CdI3 (C2)
functional: r2SCAN+rVV10
stiffness coefficient c11: 24.1 GPa
stiffness coefficient c12: 4.9 GPa
stiffness coefficient c13: 6.7 GPa
stiffness coefficient c22: 21.2 GPa
stiffness coefficient c23: 8.5 GPa
stiffness coefficient c33: 11.7 GPa

Sr2MgBiSb (Cmc21)
functional: r2SCAN+rVV10
G: 20.4 GPa
Young modulus: 50.8 GPa
Poisson's ratio σ: 0.25
theoretical density: 5.08 g/cm3
bulk modulus (K): 31.8 GPa
universal anisotropy index A^U: 0.86